Within DFT-r2SCAN, AgPt3O6 (space group Cmmm) is found to have a volume dependence of the magnetic moment, ∂ln m/∂ln V of -0.10 and an incompressibility K of 213 GPa.